* Cu2CoO3 (Pmmn): PBE+U unit cell volume (Z = 2) 128.6 Å³
* barium metatantalate (P4/mmm): GAM unit cell volume (9 atoms) 130.1 Å³
* Cu4ZrTe4 (P-43m): r2SCAN+rVV10 unit-cell volume (9 atoms) 220.9 Å³
* La2 Ni1 Te1 (R-3m): PBEsol unit cell volume (hexagonal axes, 12 atoms) 340.8 Å³
* C1 Sc1 Te1 Y1 (P6_3mc): PET-MAD-S 1.6 (machine-learned potential) unit cell volume 161.8 Å³, number of formula units Z 2, volume per atom 20.23 Å³
* Cu2 I4 Mg1 (I-42m): HSE06 cell volume 471.5 Å³, number of atoms in the cell 14, volume per atom 33.68 Å³
* δ′-NbN (P63/mmc): LDA cell volume V (Z = 2) 41.86 Å³
* Cu1 Nb2 V1 (Ama2): PBEsol volume of the unit cell 240.8 Å³, number of atoms in the cell 16